Q: What does r2SCAN+rVV10 give for the (101̄1) facet of CdI2-type GeI₂ (terminated by I over Ge)?
A: The specific surface energy is 0.26 J/m2.

Task: estimate the r2SCAN+rVV10 result for BaCu2Si in R3m.
Answer: electronic density of states near the Fermi level (within about 0.2 eV) 0.480 states/eV per atom and average Fermi velocity 4.770 10⁵ m/s

Q: What does r²SCAN give for SmScO3 in Pnma (at 300 K)?
A: The 3rd-order/2nd-order force ratio in percent for thermal displacements with classical statistics is 14, the percentage contribution of four-phonon processes to the scattering of heat-carrying phonons is 12 and the coherence contribution to lattice thermal conductivity in percent is 10.

Q: What does r²SCAN give for tetragonal Ba2 Os1 P2 in I4/mmm?
A: The electronic density of states near the Fermi level (within about 0.2 eV) is 0.470 states/eV per atom, the DOS spin polarization near EF is -41.53 % and the max. atomic spin moment ms is 0.366 μ_B.